Pb₂LaNbO₆ (space group Pmm2, #25) | PBEsol | conventional cell volume (Z = 1): 172.1 Å³ | volume per atom: 17.21 Å³
Ag₄ZrTe₄ (space group I-42m, #121) | r2SCAN | unit cell volume: 547.3 Å³ | number of atoms in the cell: 18
zinc-blende magnesium selenide | r2SCAN | unit cell volume (Z = 4): 210.3 Å³
RuIrCo₂Zn₁₂ (space group Fmm2, #42) | r2SCAN | unit cell volume (64 atoms): 834.6 Å³
Zn₄As₂Se (space group P2/m, #10) | r²SCAN+rVV10 | cell volume: 293.6 Å³ | number of formula units Z: 2 | volume per atom: 20.97 Å³
W3Pt (space group Pm-3m) | EAM (force field) | unit cell volume: 69.28 Å³ | number of formula units Z: 1
MnHfN₂ (space group P3m1, #156) | SevenNet-0 (machine-learned potential) | volume of the unit cell: 48.96 Å³ | number of atoms in the cell: 4 | volume per atom: 12.24 Å³
HgCd₄S₄Se (space group I-4m2, #119) | PET-OMAD-S (machine-learned potential) | cell volume V: 509.9 Å³ | number of atoms in the cell: 20
Sc₃Ir₂Zn (space group P4/mmm, #123) | r2SCAN | cell volume: 103.0 Å³ | number of atoms in the cell: 6 | volume per atom: 17.17 Å³
Te₂O₃ClF (space group P1, #1) | rev-vdW-DF2 | volume of the conventional unit cell: 246.0 Å³ | number of atoms in the cell: 14 | volume per atom: 17.57 Å³
lutetium monotelluride (space group P-6m2, #187) | PBEsol | cell volume V: 53.11 Å³ | number of atoms in the cell: 2
FeNiB (space group Fmmm, #69) | PBE | unit cell volume: 215.0 Å³ | number of atoms in the cell: 24 | volume per atom: 8.958 Å³
Ti₂PtSiGe (space group Pmc2₁, #26) | PET-MAD-S 1.6 (machine-learned potential) | cell volume V (Z = 2): 153.1 Å³
Sn₃Cd₂SeTe₄ (space group R3m, #160) | PET-MAD-S 1.6 (machine-learned potential) | cell volume (hexagonal axes, Z = 3): 890.2 Å³
Li₂RaSnSe₄ (space group I-42m, #121) | PBEsol | conventional cell volume: 436.4 Å³ | number of atoms in the cell: 16 | volume per atom: 27.28 Å³
HfZr₃P₂ (space group I4mm, #107) | AM05 | unit cell volume (12 atoms): 212.0 Å³
NbW₂S₃Se₃ (space group P3m1, #156) | GFN1-xTB (tight binding) (remark: doubtful: it relaxed to a cell whose proportions differ from the given one's by over 8%) | unit cell volume (9 atoms): 157.3 Å³
Ti₃Mn₄Al (space group P4/mmm, #123) | r2SCAN | unit cell volume: 112.8 Å³ | number of atoms in the cell: 8
MgLa₆Sn (space group P4/mmm, #123) | OFR2 | unit cell volume: 253.2 Å³ | number of atoms in the cell: 8
ZrTi₃Si₄ (space group Pm, #6) | HSE06 | cell volume (8 atoms): 122.7 Å³ | volume per atom: 15.34 Å³
Si₄S₇O (space group P1, #1) | HSE06 | conventional cell volume: 261.0 Å³ | number of formula units Z: 1
Sc₄MoN₄ (space group P4/nmm, #129) | r2SCAN | unit-cell volume: 429.1 Å³ | number of formula units Z: 4
SrRu₂Ga₂ (space group I4/mmm, #139) | LDA | unit cell volume: 181.1 Å³ | number of formula units Z: 2
NbNiCo4 (space group F-43m) | PBEsol | cell volume (Z = 4): 275.0 Å³